Formula  Symmetry  Case  Theory  Remark  Energy of formation [eV/atom]  measured
Y2WO6  P-421m  -  r2SCAN  -  -3.29  Y2WO6 (P2/c): formation enthalpy -2929 kJ/mol
LuMg2SbO6  R3  -  r2SCAN  -  -2.74  -
fluorite-type strontium chloride  Fm-3m, #225  -  r2SCAN  -  -2.84  formation enthalpy -828.9 kJ/mol (cubic, 298 K)
Li2MgGe  R-3m  -  r2SCAN  -  -0.33  -
C7 Y4  P21/c, #14  -  r2SCAN  -  -0.45  -
PbSbO2I  Cmmm  -  vdW-DF-cx  -  -1.16  -
ordered Cs0.25Rb0.75I  Pm-3m, #221  -  PET-OMAD-S (machine-learned potential)  -  -1.61  -
ScTaGeH  I4/mmm  -  PBEsol  -  -0.61  -
Cd1 Ho1 Ni4  F-43m, #216  -  r2SCAN  -  -0.34  -
zinc-blende copper(I) chloride  -  -  PET-OMAD-S (machine-learned potential)  -  -0.41  formation enthalpy -137.2 kJ/mol, or -0.711 eV/atom (nantokite, 298 K)
MnTiO3 (manganese titanate)  R3c, #161  -  r2SCAN+U  -  -2.80  MnTiO3 (R-3): formation enthalpy -1358.5 kJ/mol (298 K)
KSmTe2  Fd-3m  no spin  PBE  -  -1.40  -
As1 I1 Lu1 O1  P-3m1, #164  -  rev-vdW-DF2  -  -1.99  -
wurtzite lithium iodide  -  -  PBEsol+SOC  doubtful: it includes the strain energy of another functional's geometry  -1.35  LiI (cubic, Fm-3m): formation enthalpy -270.3 kJ/mol (298 K)
Mg5 Ni2 Si4  C2/m, #12  -  r2SCAN  -  -0.21  -
La2Pt3Pb2Bi2  P3m1  -  r2SCAN+rVV10  -  -0.76  -
Cr1 Hf1 Mo1  Imma, #74  treated as non-magnetic  r2SCAN  -  -0.01  -
S1 Se1 Sn1 Ta1  P3m1, #156  -  r2SCAN  -  -0.81  -
LaPrC4  P4/mmm  -  r2SCAN  -  -0.29  -
I2 K1 O6 Rb1  Pm, #6  -  r2SCAN  -  -0.99  -
Ga3 Ir5 Mg4  I-4m2, #119  -  r2SCAN  -  -0.46  -
N3 Sc2 Y1  I4/mmm, #139  -  TPSS  doubtful: it includes the strain energy of another functional's geometry  -1.89  -
Eu2 Gd1 O6 Ta1  P21/c, #14  -  PBE  -  -3.12  -
H2 Mg3 O4  P-3m1, #164  -  r2SCAN+rVV10  -  -2.39  -